Calculated properties

alpha-KNO3 (Pnma) | HSE06+D3 | calculated direct gap E_g^dir 5.10 eV | crystallographic density D_x 2.17 g cm⁻³ | energy above the convex hull of competing phases -140 meV atom⁻¹ [experiment: density 2.109 g/cm³ (orthorhombic, 289 K)]